DFT results

[DFT (r2SCAN)] tetragonal Cr₃Ta₄ (I4/mmm): electronic DOS in a window of about ±0.2 eV centered on the Fermi energy = 1.169 states/eV per atom, G_VRH = 41.75 GPa, isotropic Young's modulus in the Voigt–Reuss–Hill (VRH) scheme = 118.0 GPa, elastic stiffness c11 = 344.3 GPa, elastic stiffness c12 = 168.2 GPa, elastic stiffness c13 = 163.0 GPa
[r2SCAN+SOC] rhombohedral AsO₃Sc (R3m): r2SCAN band gap with spin-orbit coupling = 4.64 eV